First-principles data

Within r2SCAN+SOC, Ni3CoY2P4 (P-4m2, No. 115) is found to have a spin magnetization of 0.13 T.
PtCoMnTi (F-43m, No. 216) was studied in r2SCAN+SOC, where its spin magnetization equals 1.22 T.
CrNaGe2O6 (C2/c, No. 15) was studied in r2SCAN+SOC, where its spin magnetization equals 0.31 T.
Within r2SCAN+SOC, Rh5Ni5Co2 (C2/m, No. 12) is found to have a spin magnetization of 1.00 T.